Calculated properties

We ran hybrid DFT (HSE06) on NbRu4Al3 (space group Cmmm) ((100) plane strained biaxially by -0.8%) and found that its volume is 14 Å^3/atom.
When RbKAl2Br8 (space group R-3) is calculated with DFT (r2SCAN), the bandgap (r2SCAN, SOC not included) is 5.10 eV.
When Li2Cu2US4 (space group C2/m) is calculated with DFT (r2SCAN), the formation energy relative to the convex hull is 24 meV/atom, the cohesive energy (E_coh) is 4.33 eV/atom, the density is 5.00 g/cm^3 and the formation energy with SOC is -1.192 eV/atom.
When Y4O4Se3 (space group Amm2) is calculated with DFT (r2SCAN), the Fröhlich coupling constant α for electrons is 1.34, the e⁻ polaron binding energy is 52 meV, the m*_pol (electron) is 0.31 m_e, the hole Fröhlich parameter α_h is 1.72, the binding energy E_pol of a hole polaron is 63 meV and the polaron effective mass m_p* (holes) is 0.99 m_e.
When Ca2YIrO6 (space group P21/c) is calculated with DFT (r2SCAN), the net magnetization is 0.2 μ_B/atom.
When n-type carriers in ScIrSi (space group Pnma) is calculated with HSE06 + spin-orbit coupling, the maximum S²σ/τ at 300 K is 5.0 ×10¹⁰ W/(m K² s), the maximum S²σ/τ at 600 K is 12 ×10¹⁰ W/(m K² s) and the maximum S²σ/τ at 900 K is 16 ×10¹⁰ W/(m K² s).
We ran r²SCAN+U on Ni2Mo3O8 (space group P63mc) and found that its density is 6.23 g/cm^3 and its ΔE vs. competing phases is 127 meV/atom.
When a bromine-on-selenium substitution in 2H ε-GaSe (2g (0, 0, 0.35)) is calculated with r²SCAN+rVV10 with HSE06 band edges, the (+/0) charge transition level above the VBM is 1.18 eV, the (+/0) charge transition level below the CBM is 0.66 eV, the (0/-) charge transition level above the VBM is 1.29 eV and the (0/-) charge transition level below the CBM is 0.55 eV.
We ran r²SCAN+rVV10 on SrTcBr6 (space group C2/m) and found that its conduction-band effective mass at 5° from the a axis is 3.8 m_e, its electron effective mass along the b axis is 8.3 m_e and its electron effective mass in a direction tilted 5 degrees from the perpendicular to the ab plane is 9.6 m_e.
When MgCoPt2B (space group P4/mmm) is calculated with PET-OMat-S (machine-learned potential) (remark: doubtful: the cell is unstable against strain in DFT), the second-order elastic constant C11 is 350.8 GPa, the second-order elastic constant C12 is 84.07 GPa, the second-order elastic constant C13 is 85.09 GPa, the second-order elastic constant C33 is 271.9 GPa and the second-order elastic constant C44 is 59.77 GPa.
When Sr5La6Ta4O24 (space group C2/c) is calculated with DFT (r2SCAN), the O 2p electron count per atom (filled states) is 4.9 and the DOS-weighted average of E − E_VBM over occupied O 2p states is -1.73 eV.
When a neutral missing calcium atom in Ca2Pt3AlGe4 (space group P-4m2) (relative to the pure elements, supercell of 30 atoms) is calculated with hybrid DFT (HSE06) (remark: doubtful: it includes the strain energy of another functional's geometry), the ΔE_f is 3.7 eV.
When takedaite (Ca3(BO3)2) is calculated with DFT (r2SCAN), the Fröhlich coupling constant α for electrons is 2.60, the e⁻ polaron binding energy is 170 meV, the m*_pol (electron) is 0.93 m_e, the hole Fröhlich parameter α_h is 5.43, the binding energy E_pol of a hole polaron is 352 meV and the average ħω_LO is 62 meV.
When the (111) surface of Cu2CdSnTe2S2 (space group Fmm2) (ending in half a plane of S over Cd) is calculated with r²SCAN+rVV10, the vacuum work function is 4.9 eV.
When Sr2Zn3Sn5 (space group Ibam) is calculated with DFT (r2SCAN), the Zn 3d electron count per atom (filled states) is 10, the normalized first moment of the occupied Zn 3d projected density of states about E_F is -7.84 eV, the Sn 5s electron count per atom (filled states) is 1.7, the normalized first moment of the occupied Sn 5s projected density of states about E_F is -7.46 eV, the Sn 5p electron count per atom (filled states) is 3.3 and the normalized first moment of the occupied Sn 5p projected density of states about E_F is -3.02 eV.
When a lithium-on-beryllium substitution in Na2BeB2O5 (space group C2/c) is calculated with hybrid DFT (HSE06) (remark: further charges may be stable), the (+/0) charge transition level above the VBM is 1.20 eV, the (+/0) charge transition level below the CBM is 5.56 eV, the (0/-) charge transition level above the VBM is 1.37 eV and the (0/-) charge transition level below the CBM is 5.39 eV.
We ran DFT (r2SCAN) on Ca6MgIn (space group I4/mmm) and found that its resistivity–mean free path product along the worst axis is 22.3 ×10⁻¹⁶ Ω m².
When Cs2TiTeS2 (space group Cmcm) is calculated with hybrid DFT (HSE06), the calculated smallest direct gap is 1.83 eV, the calculated SOC-corrected band gap is 1.77 eV and the calculated E_g^dir (with SOC) is 1.79 eV.
We ran DFT (r2SCAN) on HfRu6Al5 (space group Immm) and found that its mean Bader charge on hafnium atoms is 1.62 e, its mean Bader charge on ruthenium atoms is -1.90 e and its mean Bader charge on aluminum atoms is 1.96 e.
When Y3Rh4As4 (space group Immm) is calculated with DFT (r2SCAN), the volume is 18 Å^3/atom.
We ran DFT (r2SCAN) on Co8Pd (space group I4/mmm) and found that its density is 9.38 g/cm^3, its cohesive energy (E_coh) is 4.62 eV/atom and its D(E_F) is 0.69 per eV per atom.
We ran r²SCAN + spin-orbit coupling on hole-type charge carriers in MgZr4O9 (space group C2/m) (remark: The holes are so heavy that they may hop rather than move in bands, which the calculation assumes) and found that its maximum S²σ/τ at 300 K is 1.4 ×10¹⁰ W/(m K² s), its maximum S²σ/τ at 600 K is 1.6 ×10¹⁰ W/(m K² s) and its maximum S²σ/τ at 900 K is 3.8 ×10¹⁰ W/(m K² s).
When SrZnO2 (space group I-42d) is calculated with DFT (r2SCAN), the formation energy relative to the convex hull is 97 meV/atom, the cohesive energy (E_coh) is 4.46 eV/atom and the density is 5.40 g/cm^3.
We ran hybrid DFT (HSE06) on Sc2In2P3F3 (space group C2) (uniaxial strain ∥ [010]: +3%) and found that its volume is 21 Å^3/atom.